First-principles data

Task: estimate the DFT (r2SCAN) result for Ni<sub>12</sub>ZnGe<sub>3</sub> (P4/mmm, tetragonal).
Answer: ρλ along the worst axis 31.5 ×10⁻¹⁶ Ω m² and current spin polarisation P 19 %

Task: estimate the DFT (r2SCAN) result for BaMgIn (C2/m, monoclinic).
Answer: free-carrier plasma energy without interband screening 2.91 eV, smallest principal value of unscreened ħω_p 2.35 eV, lowest plasmon energy ħω_pl 9.60 eV, plasmonic quality factor −ε<sub>1</sub>/ε<sub>2</sub> at 633 nm 0.08, solar absorptance of an opaque sample 45 % and daylight transmittance of a 10 nm film 26 %

Task: estimate the DFT (r2SCAN) result for Mg<sub>2</sub>AlGa<sub>3</sub>O<sub>8</sub> (R-3m, rhombohedral).
Answer: Θ<sub>D</sub> (elastic) 663.7 K

Q: What does DFT (r2SCAN) give for Ca<sub>2</sub>YNbO<sub>6</sub> (P2<sub>1</sub>/c, monoclinic)?
A: The theoretical density is 4.55 g/cm3, the energy above the convex hull of competing phases is 10 meV per atom and the cohesive energy is 6.56 eV/atom.